First-principles data

Fe₂(C₂O₄)(HPO₄)₂·2H₂O (P-1, no. 2) by r2SCAN+U+rVV10 → electrons per atom (filled shells, Fe 3d) 5.6, band centre from the valence band top (filled shells, Fe 3d) -5.51 eV, electrons per atom (filled shells, H 1s) 0.4, band centre from the valence band top (filled shells, H 1s) -7.07 eV, electrons per atom (filled shells, C 2p) 1.8, band centre from the valence band top (filled shells, C 2p) -6.29 eV
Mo₂₄GaSi₇ (Im-3, no. 204), dilute-limit Ga incorporation by r²SCAN → heat of solution of the dopant -0.81 eV, heat of solution of the dopant at saturation -0.02 eV, change of volume by one atom of the dopant 1.9 Å³, binding energy of the dopant with a vacancy -0.05 eV